{"compound": "Al4 Mg1 O7", "space_group": "C2/c", "system": "positive charge carriers (holes)", "method": "HSE06+SOC", "highest power factor over relaxation time (300 K) [×10¹⁰ W/(m K² s)]": 6.0, "highest power factor over relaxation time (600 K) [×10¹⁰ W/(m K² s)]": 11, "highest power factor over relaxation time (900 K) [×10¹⁰ W/(m K² s)]": 13}
{"compound": "Li2 Sn1 Zn1", "space_group": "Fm-3m", "system": "positive charge carriers (holes)", "method": "HSE06+SOC", "highest power factor over relaxation time (300 K) [×10¹⁰ W/(m K² s)]": 0.25, "highest power factor over relaxation time (600 K) [×10¹⁰ W/(m K² s)]": 1.1, "highest power factor over relaxation time (900 K) [×10¹⁰ W/(m K² s)]": 2.4}
{"compound": "Ag1 Au1 In2 O4", "space_group": "P-6m2", "system": "electron carriers", "method": "r2SCAN+SOC", "remark": "The undoped crystal's own electrons and holes change the coefficient by 10 μV/K or more up to 10²⁰ per cm³ at 300 K, up to 10²⁰ at 600 K and up to 10²⁰ at 900 K, and the second set's often at heavier doping and lower temperature too. Those values, of which some even have their sign reversed, hang on the overlap, and on giving electrons and holes the same relaxation time. r2SCAN can close a real gap. HSE06 gives these bands a gap of 0.59 eV", "highest power factor over relaxation time (300 K) [×10¹⁰ W/(m K² s)]": 1.6, "highest power factor over relaxation time (600 K) [×10¹⁰ W/(m K² s)]": 3.4}
{"compound": "Be1 Hg1 S2", "space_group": "Pna21", "system": "electron carriers", "method": "HSE06+SOC", "highest power factor over relaxation time (300 K) [×10¹⁰ W/(m K² s)]": 2.1, "highest power factor over relaxation time (600 K) [×10¹⁰ W/(m K² s)]": 5.6, "highest power factor over relaxation time (900 K) [×10¹⁰ W/(m K² s)]": 9.8}